Calculated properties

According to r2SCAN, Cu2In2Se3S in C2 has a unit cell volume of 378.9 Å³ and a number of formula units Z of 2.

According to r2SCAN, iron monoaluminide in Imma, No. 74 has a unit cell volume of 101.8 Å³, a number of formula units Z of 4 and a volume per atom of 12.72 Å³.

At the PET-MAD-S 1.6 (machine-learned potential) level, Zr₄TlCdC₂ in P-6m2, No. 187 shows a unit cell volume of 147.9 Å³ and a number of formula units Z of 1.

At the r²SCAN+rVV10 level, Ba₂HfO₄ in I4/mmm, No. 139 shows a unit cell volume of 231.4 Å³ and a number of formula units Z of 2.

According to LAK, Y₂Pt₃Pd₃ in Pmmm, No. 47 has a unit cell volume (Z = 1) of 146.5 Å³.

At the r2SCAN level, LuSiB in P-6m2 shows a unit cell volume (Z = 1) of 41.97 Å³.

According to r2SCAN, LiCdRe₃N₆ in R3, No. 146 has a unit cell volume (hexagonal axes) of 364.3 Å³ and a number of formula units Z of 3.

At the HISS level, NiPd2CuSn4 in C2/m shows a unit cell volume of 299.6 Å³, a number of formula units Z of 2 and a volume per atom of 18.72 Å³.

According to PET-OMAD-S (machine-learned potential), Pb₄SSe₃ in I4/mmm, No. 139 has a unit cell volume of 888.8 Å³ and a number of atoms in the cell of 32.

At the MACE-MPA-0+D3(BJ) (machine-learned potential) level, Sn2SSe3 in Pm shows a unit cell volume (6 atoms) of 148.8 Å³.

At the PET-OMat-S (machine-learned potential) level, NiCuIn₃ in P3m1, No. 156 shows a unit cell volume (Z = 1) of 94.68 Å³.

At the r2SCAN level, RhZnGa in Pnma shows a unit cell volume (Z = 4) of 166.6 Å³.